## SnGe11 (No. 21), -0.5% biaxial strain in the (010) plane
rVV10 results
density of states within about 0.4 eV of the Fermi level: 0.052 states/eV per atom

## CrHfAs2 (No. 164), -2% biaxial strain in the (0001) plane
r²SCAN results
density of states within about 0.4 eV of the Fermi level: 0.385 states/eV per atom
highest zone-centre vibration of the computed cell: 253.8 cm⁻¹
largest spin moment on one atom: 3.127 μB
energy relative to the unstrained cell: 8.399 meV/atom
mean in-plane stress, positive in tension: -3.725 GPa

## Mg4Pd3 (No. 148), Ag dopant on a Pd site, 1 in 12
HSE06 results
remark: doubtful
density of states within about 0.4 eV of the Fermi level: 0.322 states/eV per atom

## Y2Pt3PdGa2 (No. 156), neutral missing Y atom (next to 6 Ga, 1 Pd and 7 Pt), 32-atom cell
HSE06 results
density of states within about 0.4 eV of the Fermi level: 0.398 states/eV per atom

## NbPdSi (No. 62), -1.2% biaxial strain in the (010) plane
HSE06 results
remark: doubtful: the average over energy may be far from the value at the Fermi level itself, and can even change the other way
density of states within about 0.4 eV of the Fermi level: 0.416 states/eV per atom

## Ta2V4C3N3 (No. 156), on the lattice of Ta2Nb4C3N3
r²SCAN results
density of states within about 0.4 eV of the Fermi level: 0.597 states/eV per atom

## CaMgAg3AuIn2 (No. 166)
r²SCAN results
density of states within about 0.4 eV of the Fermi level: 0.301 states/eV per atom

## Sc4BiSe3 (No. 47), neutral Se self-interstitial, 32-atom cell
r²SCAN results
density of states within about 0.4 eV of the Fermi level: 0.509 states/eV per atom

## TiRh2Si (No. 69)
r²SCAN+SOC results
density of states within about 0.4 eV of the Fermi level: 0.479 states/eV per atom

## V3Mn6AlGa2 (No. 71)
r²SCAN results
remark: doubtful
density of states within about 0.4 eV of the Fermi level: 0.462 states/eV per atom
spin polarisation near the Fermi level: 7.03 %
highest zone-centre vibration of the computed cell: 338.3 cm⁻¹
largest spin moment on one atom: 3.421 μB
energy of mixing from VMn2Ga and VMn2Al in the Fm-3m structure: 0.377 meV/atom

## Rh6PtGa (No. 12)
HSE06 results
density of states within about 0.4 eV of the Fermi level: 0.789 states/eV per atom

## CdO (No. 225)
PBEsol results
density of states within about 0.4 eV of the Fermi level: 0.287 states/eV per atom

## TiRuSi (No. 62)
r²SCAN+D3(BJ) results
remark: doubtful: the average over energy may be far from the value at the Fermi level itself, and can even change the other way
density of states within about 0.4 eV of the Fermi level: 0.435 states/eV per atom

## Zr3Co3Zn2Hg (No. 38), Amm2 order with 50% unlike pairs
HSE06 results
density of states within about 0.4 eV of the Fermi level: 0.425 states/eV per atom
spin polarisation near the Fermi level: 17.72 %
largest spin moment on one atom: 1.871 μB

## RbCoO6I (No. 149)
LDA results
density of states within about 0.4 eV of the Fermi level: 0.409 states/eV per atom
spin polarisation near the Fermi level: -73.71 %
largest spin moment on one atom: 0.706 μB

## Mn4Al2InGa (No. 123), 2 + 2 superlattice
PBEsol results
density of states within about 0.4 eV of the Fermi level: 0.581 states/eV per atom
spin polarisation near the Fermi level: -38.76 %
largest spin moment on one atom: 2.576 μB
magnetocrystalline anisotropy (positive for an easy axis): 0.175 meV/atom
magnetocrystalline anisotropy per volume (positive for an easy axis): 2.055 MJ/m³
orbital moment of the most magnetic element: 0.024 μB